Calculated properties

monoclinic Li3PaPu2S6 (C2/m) was studied in DFT (r2SCAN), where its N(EF) including spin-orbit coupling equals 0.55 per eV per atom.